Computed values

AuLaCa (P-62m, #189) | r2SCAN | total magnetic moment per formula unit: 0.23 μB
SnHg2S2Br2 (P2_1/c, #14) | r2SCAN+rVV10 | total magnetic moment: 0.00 μB per formula unit
Zr4CoCu3 (P4/mmm) | r2SCAN (remark: the magnetic order is undecided) | magnetic moment: 2.15 μB per formula unit
Hg3Ge (R-3m, #166) | PBE | net moment per formula unit: 0.00 μB
CuN2O6 (C2/c, #15) | PBEsol | magnetic moment: 0.00 μB/formula unit
Sc5TiZn6 (Cmmm) | r2SCAN | magnetic moment per formula unit: 0.00 μB
W4IrC3 (P-6m2) | r2SCAN | magnetic moment per formula unit: 0.00 μB
PdNi5 (P-3m1) | HSE06 (remark: another spin order may be lower) | magnetic moment per formula unit: 4.52 μB
Ni3Co3FeMn (P-4m2, #115) | r2SCAN (remark: another spin order may be lower) | magnetic moment per formula unit: 14.01 μB
VSeTe (C2/m) | HSE06 (remark: other calculations of this phase find no net moment) | net magnetic moment: 1.25 μB/formula unit
Fe3As2 (P-3m1) | PBEsol (remark: another spin order may be lower) | magnetic moment: 0.87 μB/formula unit
Zn2Mn2GeO8 (C2/m) | r2SCAN | total spin moment per formula unit: 0.00 μB
C15 Co2Ti | r2SCAN | magnetic moment: 2.06 μB per formula unit
TaCu2 (P6/mmm) | r2SCAN | magnetic moment: 0.00 μB/formula unit
Hg4TeS3 (R3m) | r2SCAN+rVV10 | net magnetic moment: 0.00 μB per formula unit
NbPtLi2O2 (P-6m2, #187) | PBEsol | magnetic moment: 0.00 μB/formula unit
Sc8IrAg2 (C2/m) | r2SCAN | total magnetic moment per formula unit: 0.82 μB
Ga7Na4N6 (P3m1, #156) | r2SCAN | net magnetic moment: 0.00 μB per formula unit
Cu2AgPO4 (P-1, #2) | r2SCAN+rVV10 | net magnetic moment per f.u.: 0.11 μ_B
MnSeTe (P3m1, #156) | optB88-vdW | magnetic moment per formula unit: 3.04 μB
AuMgF6 (R-3, #148) | r2SCAN | magnetic moment: 1.00 μB per formula unit
LiSrGaH6 (P-31c) | r2SCAN+rVV10 | total magnetization: 0.00 μB per formula unit
AlMnCo2 (P4/mmm, #123) | PBEsol+SOC (remark: other calculations of this phase find no net moment) | magnetic moment: 4.0 μB per formula unit
CuTmSi (P6_3/mmc, #194) | r2SCAN (remark: 4f moments left out) | total spin moment per formula unit: 0.00 μB